* 1T-hafnium disulphide (P-3m1): r2SCAN+rVV10 volume of the conventional unit cell (Z = 1) 66.74 Å³
* La3Pd4Ge2Si2 (Immm): r2SCAN volume of the conventional unit cell (Z = 2) 462.4 Å³
* Cu5Cr (P4/mmm): MACE-MPA-0 (machine-learned potential) (remark: not the ground state) volume of the conventional unit cell (6 atoms) 72.26 Å³, volume per atom 12.04 Å³
* FeCo (R-3m): PBEsol volume of the conventional unit cell (hexagonal axes) 65.69 Å³, number of atoms in the cell 6
* MoTa5 (P2/m): PET-MAD-S 1.6 (machine-learned potential) volume of the conventional unit cell 106.1 Å³, number of formula units Z 1, volume per atom 17.68 Å³
* Ga2Li2Se3Te (C2): PET-OMat-S (machine-learned potential) volume of the conventional unit cell 409.7 Å³, number of atoms in the cell 16
* TiRhTe (F-43m): PBE volume of the conventional unit cell 238.2 Å³, number of atoms in the cell 12
* AlSr (C2/m): PET-OMat-S (machine-learned potential) volume of the conventional unit cell 295.6 Å³, number of formula units Z 4
* InB3Al2N6 (P3m1): PET-OMAD-S (machine-learned potential) volume of the conventional unit cell 106.3 Å³, number of atoms in the cell 12
* Sr(IO3)2 (C2/c): PBE volume of the conventional unit cell (Z = 4) 644.0 Å³
* Ag2Cu7 (P-31m): r2SCAN volume of the conventional unit cell 115.6 Å³, number of atoms in the cell 9
* Tc3Th5 (P63/mcm): PBEsol volume of the conventional unit cell 387.5 Å³, number of formula units Z 2
* W2Hf2N3 (Imm2): MACE-MPA-0 (machine-learned potential) volume of the conventional unit cell (Z = 2) 170.4 Å³
* Sc3Y2N5 (C2/m): MACE-MPA-0+D3(BJ) (machine-learned potential) volume of the conventional unit cell (20 atoms) 252.2 Å³
* TaLiOF4 (Pnma): r2SCAN volume of the conventional unit cell 484.4 Å³, number of formula units Z 4
* Ru2CaBa3O9 (P-3m1): PBEsol volume of the conventional unit cell 202.0 Å³, number of formula units Z 1, volume per atom 13.47 Å³
* InZn2Mg3 (Cmmm): r2SCAN volume of the conventional unit cell 231.0 Å³, number of formula units Z 2, volume per atom 19.25 Å³
* RhAgF4 (P2/m): r2SCAN volume of the conventional unit cell 85.14 Å³, number of formula units Z 1
* α-W2C (P-3m1): PET-OMAD-S (machine-learned potential) volume of the conventional unit cell 37.07 Å³, number of formula units Z 1
* Al5Re3 (Cmmm): SevenNet-0 (machine-learned potential) (remark: doubtful: it relaxed to a cell whose proportions differ from the given one's by over 8%) volume of the conventional unit cell (Z = 2) 233.2 Å³
* ScZrAu6 (P4/mmm): PBEsol volume of the conventional unit cell (Z = 1) 144.3 Å³, volume per atom 18.04 Å³
* Zr6CO (P312): PBEsol volume of the conventional unit cell (8 atoms) 144.1 Å³, volume per atom 18.01 Å³
* PdNiCoPtSi8 (R3m): PBE volume of the conventional unit cell (hexagonal axes) 528.6 Å³, number of formula units Z 3, volume per atom 14.68 Å³
* AlHg2CsTe4 (I222): TM volume of the conventional unit cell 599.3 Å³, number of atoms in the cell 16